Calculated properties

Calculations on β-manganese dioxide in No. 136 with r²SCAN+U yield an energy above the ground-state hull of 0.0 meV per atom and a mass density of 5.21 g/cm3. In experiments on it, the density is 5.04 g/cm³ (polianite). With r²SCAN+rVV10, we obtain for Ba3Bi3Sc in No. 14 an energy above the ground-state hull of 0.0 meV per atom, a cohesive energy Ec of 3.76 eV/atom, a mass density of 6.08 g/cm3 and a formation energy per atom including spin-orbit coupling of -1.095 eV/atom. Calculations on K2ScPuO4 in P2/m with r2SCAN yield an energy above the ground-state hull of 40 meV per atom, a cohesive energy Ec of 5.37 eV/atom, a mass density of 5.78 g/cm3 and a formation energy per atom including spin-orbit coupling of -2.826 eV/atom. With r²SCAN+U, we obtain for Cl6GaLiNp in No. 102 an energy above the ground-state hull of 200 meV per atom and a mass density of 3.45 g/cm3. Calculations on K2Pb2S3 in No. 199 with r²SCAN+rVV10 yield an energy above the ground-state hull of 44 meV per atom, a cohesive energy Ec of 3.42 eV/atom, a mass density of 4.69 g/cm3 and a formation energy per atom including spin-orbit coupling of -0.899 eV/atom. With r²SCAN+rVV10, we obtain for K2ZrTeSe2 in Cmcm an energy above the ground-state hull of 5 meV per atom, a cohesive energy Ec of 4.08 eV/atom, a mass density of 3.79 g/cm3 and a formation energy per atom including spin-orbit coupling of -1.459 eV/atom. Calculations on AuTiF6 in P-1 with r²SCAN+U+rVV10 yield an energy above the ground-state hull of 49 meV per atom, a mass density of 5.49 g/cm3 and a formation energy per atom including spin-orbit coupling of -2.573 eV/atom. With r²SCAN+U, we obtain for F8NpSrTl2 in No. 47 an energy above the ground-state hull of 24 meV per atom and a mass density of 6.83 g/cm3.